Calculated properties

formula; symmetry; case; functional; remark; calculated electronic band gap [eV]
B3Be4O9Rb; Pnma; -; HSE06; -; 7.01
NiRu; Pm-3m; -; LDA; -; 0.00
AsBaFMgO4; C2/c; -; mTASK; -; 6.54
AgB12H12; P-1; -; HSE06; -; 0.95
Al4InPSb4; I-4; -; WC; -; 1.16
As2Ca2CsK; P4mm; -; LDA+SOC; -; 1.20
Cu2Sb2Se5; C2/m; sheet, 1 layer; HSE06+D3(BJ); -; 0.00
Br6DyKPb; P-31c; -; HSE06; 4f levels left out; 5.00
AsBeCs; C2/m; -; evGW0@r²SCAN; -; 2.63
Cs2K2Sb2Zn; R-3m; -; HSE06; -; 1.40
MoRu3V2; P4/mmm; (110)-oriented surface, slab thickness = 8.2 Å; HSE06; -; 0.00
CoGePdSi3; R3m; -; r²SCAN-L; -; 0.00
F6ITl; R-3m; -; HSE06; -; 4.82
Ca3AsP; C2/c; -; r²SCAN+rVV10; -; 1.54
Br6K2Th; P-31m; -; HSE06+D3(BJ); -; 5.53
Mo2V3W3; Immm; (010)-oriented surface, slab thickness = 4.4 Å; HSE06; -; 0.00
SrGaAlSe4; P4/nbm; (101) surface, 9.6 Å film; HSE06; -; 2.92
CeClTe; P4/nmm; -; HSE06; -; 0.00
Au3Y3Zn8; C2/m; -; r²SCAN; -; 0.00
BaCu2S4Si; I222; -; HSE06; -; 2.19
Ir2Pb; Pnma; in the unit cell of Ir2Sn; HSE06; -; 0.00
AgAlZr; P-6m2; -; BLYP; -; 0.00
HfS6Sn2; R-3; at a pressure of 0.5 GPa; HSE06+D3(BJ); -; 1.33
AuGeLa3Se7; P63; -; HSE06; -; 2.11